{"formula": "Ca3Au4Sn", "sg": "R-3m", "case": "119Sn Mössbauer spectrum", "xc": "r2SCAN meta-GGA", "δ_IS (Sn, rel. to CaSnO3 or SnO2) [mm/s]": 2.27, "quadrupole splitting ΔE_Q of Sn [mm/s]": -0.25, "EFG tensor eigenvalue V_zz for Sn [×10²¹ V/m²]": 3.07, "tin electric field gradient (EFG) asymmetry parameter": 0.00}
{"formula": "Cs3Na2I3Br2", "sg": "I4/mmm, #139", "xc": "r²SCAN+rVV10", "modulus of the bromine nuclear quadrupole coupling e²Qq/h [MHz]": 1.96, "highest NQR transition frequency for Br [MHz]": 0.982}
{"formula": "Bi3CoO7 (bismuth cobalt oxide)", "sg": "Ama2, #40", "xc": "r²SCAN+U", "energy above the convex hull [meV per atom]": 86, "density ρ [g/cc]": 9.14, "formation enthalpy with spin-orbit coupling [eV/atom]": -1.037}
{"formula": "La-Hg compound LaHg2", "sg": "P6/mmm, #191", "xc": "linear response in PBEsol", "electron-phonon coupling parameter λ_el-ph": 0.73}
{"formula": "YMn2Si2C", "sg": "P4/mmm, #123", "xc": "r2SCAN meta-GGA", "bulk elastic modulus [GPa]": 124}
{"formula": "Tl2Sr2O5", "sg": "Cmc21", "xc": "GW (G₀W₀@HSE06)", "calculated energy gap [eV]": 2.8}
{"formula": "CaBiCuS3", "sg": "P21/m", "xc": "HSE06 hybrid DFT", "calculated energy gap [eV]": 2.0}
{"formula": "iron arsenide", "sg": "P6_3/mmc, #194", "xc": "r2SCAN meta-GGA", "worst-axis ρ_0λ [×10⁻¹⁶ Ω m²]": 29.5}
{"formula": "AlTiTaO6 (aluminum titanium tantalum oxide)", "sg": "P-31c, #163", "xc": "HSE06 hybrid DFT", "calculated lowest direct bandgap [eV]": 4.26, "calculated fundamental gap including spin–orbit effects [eV]": 3.98, "calculated minimum vertical band gap in the presence of SOC [eV]": 4.25}
{"formula": "Be2GeSiP4", "sg": "I-4, #82", "xc": "HSE06 hybrid DFT", "calculated energy gap [eV]": 1.6}
{"formula": "Ge2MoTe4", "sg": "C2/m, #12", "xc": "r2SCAN meta-GGA", "DOS within ~0.2 eV of E_F [states/eV per atom]": 0.327}
{"formula": "AgCuAl2S4 (silver copper aluminum sulfide)", "sg": "I-42m, #121", "case": "(102) surface, terminated by S over AgCuAl2S2, from the bulk band edges", "xc": "r2SCAN meta-GGA", "surface electron affinity χ [eV]": 3.8}